When ScAgAl [P6̄2c, #190] is calculated with DFT-PBEsol, the unit cell volume is 328.2 Å³ and the number of formula units Z is 6.